r2SCAN gives ThTc₂B₂ (Fddd, no. 70) a cell volume (Z = 8) of 613.2 Å³ and a volume per atom of 15.33 Å³. r2SCAN gives ScTh3P2O3N (P3m1) a cell volume of 179.7 Å³ and a number of atoms in the cell of 10.